compound; symmetry; method; remark; lowest optical phonon frequency at Γ (imaginary shown as negative) [cm^-1]
SrCuH4; I4/mcm; HSE06; -; -145.3
lithium hydrogen selenide; Cc; PBEsol; -; 74.01
silver iodide; Cmme; PBEsol+D3(BJ)-ATM; doubtful: it relaxed to a cell whose proportions differ from the given one's by over 8%; -40.60
Sr2ZrPd3Sb4; P-4m2; optPBE-vdW; -; 23.63